orthorhombic FeLuO3 | optPBE-vdW (remark: other calculations of this phase find no net moment) | magnetic moment 3.34 μB per formula unit
Hg3ZnS4 (P3121) | r2SCAN+rVV10 | total spin moment 0.00 μB/formula unit
Al2MgN4Zr (No. 160) | DFT (r2SCAN) | total magnetic moment 0.00 μB/formula unit
CoPd2Zr (No. 123) | DFT (r2SCAN) (remark: the magnetic order is undecided) | net moment m per formula unit 0.8 Bohr magnetons